Calculated properties

Pd₉Ta₂Y (No. 123); r2SCAN; Y 4d partial density of states at the Fermi level per eV per Y atom 0.16; Ta 5d partial density of states at the Fermi level per eV per Ta atom 2.75; Pd 4d partial density of states at the Fermi level per eV per Pd atom 0.27
Y₅GeSi₂ (No. 140); r2SCAN; Y 4d partial density of states at the Fermi level per eV per Y atom 1.30; Ge 4s partial density of states at the Fermi level per eV per Ge atom 0.017; Ge 4p partial density of states at the Fermi level per eV per Ge atom 0.13; Si 3p partial density of states at the Fermi level per eV per Si atom 0.18
GaNi₂La₂ (No. 71); r2SCAN; La 5d partial density of states at the Fermi level per eV per La atom 0.70; La 4f partial density of states at the Fermi level per eV per La atom 0.098; Ni 3d partial density of states at the Fermi level per eV per Ni atom 0.46; Ga 4s partial density of states at the Fermi level per eV per Ga atom 0.021; Ga 4p partial density of states at the Fermi level per eV per Ga atom 0.63